Computed values

When migration of the Sb_{Si}–V_{Si} pair in 4H-CSi (q=-2, unpaired electrons: 1) is calculated with HSE06 (remark: this method missed its lab check), the migration barrier (at least along [1 2 0]) is 2.88 eV.
When Al diffusion via vacancies in aluminum nitride AlN (ion charge: 3, path: the easiest) is calculated with r2SCAN on a learned potential's paths (remark: The barrier in all three directions came out 0.12 eV below that of the easiest path, which can't be so. The two calculations differ in their size corrections or in the hops that they took to DFT, and both are that unsure), the migration barrier is 2.45 eV.
When Si migration by the interstitial mechanism in Al2O3 (corundum, charge 0) is calculated with r2SCAN (remark: this method missed its lab check), the migration barrier (within the (0 0 1) plane) is 2.20 eV.
We ran r2SCAN on Pd_{i} diffusion in garnet Al5O12Y3 (Ia-3d) (q=+2) and found that its migration barrier (in all three dimensions) is 0.92 eV.
We ran r2SCAN on interstitial vanadium diffusion in tetragonal OSn (P4/nmm) (q=+3) (remark: The search reached its limit of time before it had tried every likely hop, so a lower path is likelier than usual; r2SCAN's barrier changed by +0.93 eV from the smaller supercell to the larger, so it may not be converged in the cell's size; The lowest form's or the saddle's largest moves, in the smaller cell and then in HSE06, add up to over 0.8 Å, so HSE06's value is less sure) and found that its migration barrier (within the (0 0 1) plane) is 1.84 eV.
When Au_{i} diffusion in zincblende BN (q=-1) is calculated with RPA+ on r2SCAN's orbitals (remark: this method missed its lab check), the migration barrier (in all three dimensions) is 5.66 eV.
We ran RPA+ on HSE06's orbitals on C_{i} diffusion in rutile O2Sn (q=+4) (remark: this method missed its lab check) and found that its migration barrier (along [0 0 1]) is 0.99 eV.
We ran HSE06 on a learned potential's paths on O diffusion via vacancies in calcium gallium oxide Ca3Ga2O6 (I4/mmm) (ion charge: -2, path: the easiest) and found that its migration barrier is 0.50 eV.
We ran RPA+ on r2SCAN's orbitals on Cl_{i} diffusion in indium phosphide InP (q=+1) (remark: not checked against measurements) and found that its migration barrier (in all three dimensions) is 1.22 eV.
When C_{i} diffusion in polar orthorhombic HfO2 (q=+4) is calculated with RPA+ on r2SCAN's orbitals (remark: this method missed its lab check), the migration barrier (along [0 0 1]) is 0.81 eV.
We ran RPA+ on r2SCAN's orbitals on Mo migration by the interstitial mechanism in InGaAs2 (ordered zinc-blende, charge +2, unpaired electrons: 2) (remark: The search reached its limit of time before it had tried every likely hop, so a lower path is likelier than usual; If the spin changes on the way, to 4 unpaired electrons, the barrier in r2SCAN could be as low as 0.62 eV; If the spin changes on the way, to 4 unpaired electrons, the barrier in HSE06 could be as low as 0.62 eV) and found that its migration barrier (within the (0 0 1) plane) is 1.07 eV.
When S migration by the vacancy mechanism in AlAs (zinc-blende, on As's site, paired with a vacancy of As, charge -2) is calculated with RPA+ on HSE06's orbitals (remark: The program warned of gap_may_close; this method missed its lab check), the migration barrier (in all three dimensions) is 2.85 eV.
We ran CCSD(T) embedded in RPA+ on N migration by the interstitial mechanism in HfSiO4 (zircon-type, charge -3) (remark: this method missed its lab check) and found that its migration barrier (along [0 1 0]) is 1.64 eV.
We ran HSE06 on N_{i} diffusion in rhombohedral LiO3Ta (R3c) (q=-3) and found that its migration barrier (in all three dimensions) is 1.36 eV.
When Ag_{i} diffusion in anatase O2Ti (q=+1) is calculated with CCSD(T) embedded in RPA+ (remark: this method missed its lab check), the migration barrier (in all three dimensions) is 0.94 eV.
We ran r2SCAN on a learned potential's paths on Cu diffusion via vacancies in Cu2GeS3 (Imm2) (path: the easiest) and found that its migration barrier is 0.82 eV.
When migration of the Hf_{Ga}–V_{Ga} pair in gallium nitride GaN (q=-2) is calculated with r2SCAN (remark: this method missed its lab check), the migration barrier (within the (0 0 1) plane) is 2.51 eV.
We ran r2SCAN on migration of the N_{As}–V_{As} pair in gallium arsenide GaAs (q=+1) and found that its migration barrier (in all three dimensions) is 2.67 eV and its top of the highest hop in which the guest moves is 2.67 eV.